Calculated properties

## Sb2S3 (diantimony trisulfide) (C2/m), vacant antimony site (Va_{Sb}), 4i, frac. coords. 0.25 0 0.68, growth conditions minimizing the defect's E_form
r²SCAN+rVV10 with HSE06 band edges results
remark: further charges may be stable
formation energy with the Fermi level at midgap: 0.71 eV

## Ca2Ti3O8 (C2/m), O vacancy, site 4i at 0.4 0 0.55, in the growth that favours it most
r²SCAN with HSE06 band edges results
remark: further charges may be stable
formation energy with the Fermi level at midgap: -1.42 eV

## CuAu-ordered copper indium disulfide (P-4m2), copper self-interstitial (Cu_{i}), in the growth limit that most favours this defect
r²SCAN with HSE06 band edges results
formation energy with the Fermi level at midgap: 1.11 eV

## Cu2MgGeTe4 (I-42m), vacant copper site (Va_{Cu}), in the growth limit that most favours this defect
r²SCAN+rVV10 with HSE06 band edges results
formation energy with the Fermi level at midgap: 0.10 eV